TiRhS₃ in No. 148 by r²SCAN+rVV10 -> volume of the unit cell (hexagonal axes, Z = 6) 514.8 Å³
InAu₅Co₄ in No. 123 by DFT-PBEsol -> volume of the unit cell 148.8 Å³, number of formula units Z 1, volume per atom 14.88 Å³
Ga3PAs2 in Cc by MACE-MPA-0 (machine-learned potential) -> volume of the unit cell (24 atoms) 543.2 Å³, volume per atom 22.63 Å³
ZnHg₂S₂Se in No. 119 by DFT-PBE -> volume of the unit cell 309.5 Å³, number of formula units Z 2, volume per atom 25.79 Å³
La2MgTiO6 in P21/c by HSE06+D3 -> volume of the unit cell 235.2 Å³, number of formula units Z 2
Zn₄NiLu in No. 216 by PET-OMat-S (machine-learned potential) -> volume of the unit cell 374.1 Å³, number of atoms in the cell 24
Ni₆CrY in No. 123 by PET-OMat-S (machine-learned potential) -> volume of the unit cell (8 atoms) 100.9 Å³
FeRu₂Si in No. 166 by DFT-r2SCAN -> volume of the unit cell (hexagonal axes) 304.6 Å³, number of formula units Z 6, volume per atom 12.69 Å³